HSE06 + SOC gives electrons as charge carriers in SnHg2Se4 (space group No. 82) a highest power factor over relaxation time (300 K) of 1.2 ×10¹⁰ W/(m K² s), a highest power factor over relaxation time (600 K) of 3.4 ×10¹⁰ W/(m K² s) and a highest power factor over relaxation time (900 K) of 6.1 ×10¹⁰ W/(m K² s).
r²SCAN + SOC gives p-type transport in SnCuYS3 (space group No. 11) a highest power factor over relaxation time (with a coefficient of at least 100 microvolt per K, 300 K) of 7.6 ×10¹⁰ W/(m K² s).
HSE predicts that electrons as charge carriers in yttrium molybdate (space group No. 32) has a highest power factor over relaxation time (300 K) of 4.7 ×10¹⁰ W/(m K² s), a highest power factor over relaxation time (600 K) of 7.1 ×10¹⁰ W/(m K² s) and a highest power factor over relaxation time (900 K) of 7.4 ×10¹⁰ W/(m K² s).
r²SCAN + SOC predicts that p-type transport in Bi2Sr5O2 (space group No. 123) (remark: The undoped crystal's own electrons and holes change the coefficient by 10 μV/K or more up to 10¹⁸ per cm³ at 600 K and up to 10¹⁹ at 900 K, and the second set's often at heavier doping and lower temperature too. Those values hang on the gap, and on giving electrons and holes the same relaxation time. r2SCAN usually makes a gap too narrow. HSE06 gives these bands a gap of 0.63 eV) has a highest power factor over relaxation time (300 K) of 3.2 ×10¹⁰ W/(m K² s), a highest power factor over relaxation time (600 K) of 10 ×10¹⁰ W/(m K² s) and a highest power factor over relaxation time (900 K) of 18 ×10¹⁰ W/(m K² s).
HSE06 + SOC predicts that electrons in CaHfS3 (space group Pnma) has a highest power factor over relaxation time (300 K) of 21 ×10¹⁰ W/(m K² s), a highest power factor over relaxation time (600 K) of 49 ×10¹⁰ W/(m K² s) and a highest power factor over relaxation time (900 K) of 72 ×10¹⁰ W/(m K² s).
HSE06 + SOC predicts that holes in Sc2P3N7 (space group P-421m) has a highest power factor over relaxation time (300 K) of 14 ×10¹⁰ W/(m K² s), a highest power factor over relaxation time (600 K) of 33 ×10¹⁰ W/(m K² s) and a highest power factor over relaxation time (900 K) of 44 ×10¹⁰ W/(m K² s).
r²SCAN + SOC gives p-type transport in AlGaSbAs (space group No. 160) (remark: The undoped crystal's own electrons and holes change the coefficient by 10 μV/K or more up to 10¹⁹ per cm³ at 300 K, up to 10¹⁹ at 600 K and up to 10²⁰ at 900 K, and the second set's often at heavier doping and lower temperature too. Those values, of which some even have their sign reversed, hang on the gap, and on giving electrons and holes the same relaxation time. r2SCAN usually makes a gap too narrow. HSE06 gives these bands a gap of 0.04 eV) a highest power factor over relaxation time (with a coefficient of at least 100 microvolt per K, 300 K) of 3.3 ×10¹⁰ W/(m K² s), a highest power factor over relaxation time (with a coefficient of at least 100 microvolt per K, 600 K) of 12 ×10¹⁰ W/(m K² s) and a highest power factor over relaxation time (with a coefficient of at least 100 microvolt per K, 900 K) of 28 ×10¹⁰ W/(m K² s).
HSE06 + SOC predicts that p-type transport in TiCu2Ag2S4 (space group No. 121) has a highest power factor over relaxation time (with a coefficient of at least 100 microvolt per K, 300 K) of 14 ×10¹⁰ W/(m K² s).